HSE06 run on ScTiAu2 (space group Pmm2), 1 + 1 superlattice finished: E_f = -0.61 eV per atom